PBEsol gives ordered Ba0.5Ca0.5Mg2As2 (Cmmm, no. 65) a conventional cell volume (20 atoms) of 478.6 Å³.
r²SCAN gives Cu4As (I4/m, no. 87) a volume of the conventional unit cell (10 atoms) of 125.1 Å³.
PBE predicts that CoAl5 (P4/mmm, no. 123) has a volume of the conventional unit cell of 89.01 Å³, a number of formula units Z of 1 and a volume per atom of 14.84 Å³.
r²SCAN predicts that Rb6Fe2O5 (Cm, no. 8) has a volume of the unit cell (26 atoms) of 583.8 Å³.
PBE gives ordered Mg0.75Zn0.25F2 (Imm2, no. 44) a cell volume V (48 atoms) of 566.4 Å³ and a volume per atom of 11.80 Å³.
r²SCAN gives Sr2Ni5Cu12 (R-3m, no. 166) a unit cell volume (hexagonal axes) of 776.3 Å³ and a number of atoms in the cell of 57.
MACE-MPA-0 (machine-learned potential) predicts that TaCu (R-3m, no. 166) has a cell volume (hexagonal axes, Z = 3) of 91.62 Å³.
r²SCAN gives ZrTi3As2 (I4mm) a volume of the unit cell of 202.4 Å³ and a number of formula units Z of 2.